First-principles data

formula; space group; case; functional; remark; net magnetization [μ_B/atom]
SrMoFeP₂; I4̄m2; -; DFT-LDA; doubtful: it relaxed to a cell whose proportions differ from the given one's by over 8%; 0.3
Ag3Zr2O6; P63/mcm; -; r2SCAN meta-GGA; -; 0.0
Ta₂Ti₂CN₃; P3m1; on the lattice of Ta2W2CN3; HSE06 hybrid DFT; -; 0.2
Mn5Si3O12; Ia-3d; -; vdW-DF2; -; 0.1
OsPd11Au4Sn16; P-3m1; -; r2SCAN meta-GGA; -; 0.0
CsMnAcBr₆; P3̄1c; -; r²SCAN+U+rVV10; -; 0.6
MnCu₄ZnGaSn; P4/mmm; -; DFT-LDA; -; 0.4
AgCu₂PSe₄; I4̄; -; HSE06+D3; -; 0.0
InGa3O3N2; P63/mmc; -; HSE06 hybrid DFT; -; 0.0
BaSrIrNiO₆; F4̄3m; -; vdW-DF-C09; -; 0.5
β-Ca₃N₂; -; -; r²SCAN+rVV10; -; 0.0
CaCuP₂O₇; P1̄; -; r2SCAN meta-GGA; -; 0.0